| Compound | Functional | Remark | Energy above hull [meV/atom] | States at Fermi level [per eV per atom] | Unenhanced Sommerfeld coefficient [mJ/(mol K²)] | Density [g/cm³] | Formation energy with spin-orbit coupling [eV/atom] |
|---|---|---|---|---|---|---|---|
| MgZn2-type Re2Tb | r²SCAN | 4f levels left out | 0.0 | 0.73 | 5.19 | 15.81 | -0.243 |